crystal, space group, theory, result
Y4PSb3, Cmmm, r²SCAN, volume of the unit cell 449.8 Å³; number of atoms in the cell 16; volume per atom 28.11 Å³
MoS2Se2Ti, #156, PBE+D3(BJ), volume of the unit cell 114.1 Å³; number of atoms in the cell 6; volume per atom 19.01 Å³
LaSc2N, R-3m, MACE-MPA-0 (machine-learned potential), "volume of the unit cell (hexagonal axes, 12 atoms) 243.6 Å³"
Bi5S5SbTe4, #8, rev-vdW-DF2, volume of the unit cell (30 atoms) 895.1 Å³; volume per atom 29.84 Å³
BaHg2Bi, Fm-3m, r2SCAN+rVV10, volume of the unit cell (16 atoms) 486.1 Å³
InZr2, #63, GGA-PBEsol, volume of the unit cell 260.6 Å³; number of atoms in the cell 12
BrInTe, #14, GGA-PBE, volume of the unit cell 488.2 Å³; number of formula units Z 4
orthorhombic GeS, Pnma, rev-vdW-DF2, volume of the unit cell (8 atoms) 167.3 Å³